Calculated properties

antifluorite Na2S [Fm-3m], +1% biaxial strain in the (001) plane by rVV10 -> E(ε) − E(0) 0.548 meV per atom, average in-plane stress (tensile positive) 0.616 GPa
O3-type sodium cobalt oxide, +2.4% uniaxial strain along [1-100], other dimensions held by PBEsol -> E(ε) − E(0) 5.287 meV per atom, applied uniaxial stress (σ > 0 for tension) 7.553 GPa
ordered SnS1.75Se0.25 [P3m1, #156], -1.2% biaxial strain in the (0001) plane by LDA (remark: doubtful: it includes the strain energy of another functional's geometry) -> E(ε) − E(0) -2.592 meV per atom
B3 zinc oxide, +1.5% biaxial strain in the (001) plane, other dimensions held by PBEsol -> E(ε) − E(0) 4.503 meV per atom, average in-plane stress (tensile positive) 4.248 GPa
fcc aluminum, -1.5% biaxial strain in the (001) plane by PBEsol (remark: doubtful: the k-mesh, or the interpolation on it, may be too coarse) -> E(ε) − E(0) 4.551 meV per atom, average in-plane stress (tensile positive) -2.163 GPa
cubic gallium arsenide, +1.5% biaxial strain in the (111) plane by PBE -> E(ε) − E(0) 4.126 meV per atom, average in-plane stress (tensile positive) 1.928 GPa
fluorite CdF2 [Fm-3m], +1.5% biaxial strain in the (001) plane by PBEsol -> E(ε) − E(0) 2.987 meV per atom, average in-plane stress (tensile positive) 2.916 GPa
H2CdO2 [P-3m1, #164], +2% biaxial strain in the (0001) plane, other dimensions held by PBE+D3(BJ) -> E(ε) − E(0) 3.632 meV per atom, average in-plane stress (tensile positive) 3.060 GPa